Simulation summary

[GGA-PBEsol] Ni3Pt3CoMn (No. 115) (remark: another spin order may be lower): net moment = 8.97 μB/formula unit
[HSE06+D3(BJ)] VO2 (No. 194): total magnetic moment per formula unit = 1.00 μB